{"compound": "hexagonal Al5Rh2", "space_group": "P63/mmc", "method": "PET-MAD-S 1.6 (machine-learned potential)", "volume of the unit cell (Z = 4) [Å³]": 423.7, "volume per atom [Å³]": 15.13}
{"compound": "orthorhombic Zr3Cd", "space_group": "Fmmm", "method": "DFT (r2SCAN)", "volume of the unit cell (16 atoms) [Å³]": 354.2}